Simulation summary

Crystal  Symmetry  Functional  Remark  Result
Sr2CaP4  Fdd2, orthorhombic  r²SCAN+rVV10 and r²SCAN  signs depend on the cell's orientation  piezoelectric strain constant d15 4.1 pC/N; piezoelectric strain constant d24 2.2 pC/N; piezoelectric strain constant d31 0.9 pC/N; piezoelectric strain constant d32 1.5 pC/N; piezoelectric strain constant d33 -1.3 pC/N
AgZn2InS4  I-42m, tetragonal  r2SCAN  signs depend on the cell's orientation  piezoelectric strain constant d14 -6.4 pC/N; piezoelectric strain constant d36 -5.0 pC/N
CuAu2PS4  P1, triclinic  r2SCAN  signs depend on the cell's orientation  piezoelectric strain constant d31 2.0 pC/N; piezoelectric strain constant d32 1.9 pC/N; piezoelectric strain constant d33 0.5 pC/N; piezoelectric strain constant d34 7.5 pC/N; piezoelectric strain constant d35 1.6 pC/N; piezoelectric strain constant d36 -8.3 pC/N
AuAsTe  Pca21, orthorhombic  r²SCAN+rVV10 and r²SCAN  signs depend on the cell's orientation  piezoelectric strain constant d15 1.8 pC/N; piezoelectric strain constant d24 5.0 pC/N; piezoelectric strain constant d31 -3.9 pC/N; piezoelectric strain constant d32 0.5 pC/N; piezoelectric strain constant d33 2.2 pC/N
Be5Te3Se2  I-4m2  r2SCAN  signs depend on the cell's orientation  piezoelectric strain constant d15 4.9 pC/N; piezoelectric strain constant d31 2.4 pC/N
BeCdGe2As4  I-4, tetragonal  r2SCAN  signs depend on the cell's orientation  piezoelectric strain constant d14 1.5 pC/N; piezoelectric strain constant d15 0.4 pC/N; piezoelectric strain constant d31 0.9 pC/N; piezoelectric strain constant d36 3.2 pC/N
ordered CdTe0.5Se0.5  P-4m2, tetragonal  r²SCAN+rVV10 and r²SCAN  signs depend on the cell's orientation  piezoelectric strain constant d15 7.4 pC/N; piezoelectric strain constant d31 3.4 pC/N
Ga2SnTe  I-42d  r²SCAN+rVV10 and r²SCAN  signs depend on the cell's orientation  piezoelectric strain constant d14 10.9 pC/N; piezoelectric strain constant d36 10.4 pC/N
zirconium nickel tin half-Heusler  -  r2SCAN  signs depend on the cell's orientation  piezoelectric strain constant d14 -1.2 pC/N
Cu3NbTe3S  R3m, rhombohedral  r²SCAN+rVV10 and r²SCAN  signs depend on the cell's orientation  piezoelectric strain constant d15 3.7 pC/N; piezoelectric strain constant d22 0.9 pC/N; piezoelectric strain constant d31 0.9 pC/N; piezoelectric strain constant d33 -3.7 pC/N